Computed values

compound, symmetry, method, remark, result
4H-tin disulfide, -, CHGNet 0.3.0+D3(BJ) (machine-learned potential), -, unit-cell volume 134.9 Å³; number of formula units Z 2; volume per atom 22.48 Å³
AgMn2GaSe4, I-42m, DFT-PBEsol, not the ground state, unit cell volume (16 atoms) 388.6 Å³
RbKNaSb, P63mc, PET-MAD-S 1.6+D3(BJ) (machine-learned potential), -, conventional cell volume (8 atoms) 308.9 Å³
cubic TmPt4Tl, No. 216, DFT (r2SCAN), -, volume of the conventional unit cell (24 atoms) 438.0 Å³
tetragonal IrTlGe4, No. 140, DFT (r2SCAN), -, unit cell volume 538.6 Å³; number of formula units Z 4
hexagonal RbCoO2, No. 194, LDA+U, -, conventional cell volume (8 atoms) 91.08 Å³
Pb4HgS4Te, I4/m, DFT (r2SCAN), -, unit cell volume (Z = 2) 544.6 Å³
cubic LiPdIn2, No. 225, LAK, -, unit cell volume (Z = 4) 301.5 Å³